Calculated properties

Crystal; Space group; Case; Method; Fe Mössbauer shift δ (w.r.t. alpha-Fe) [mm/s]; Fe quadrupole splitting [mm/s]; zz component of the Fe electric-field-gradient tensor in its principal axis system [×10²¹ V/m²]; Quadrupole asymmetry parameter for iron
Fe2TiSi; #123; 57Fe Mössbauer spectrum; DFT (r2SCAN); 0.05; -0.39; -2.05; 0.95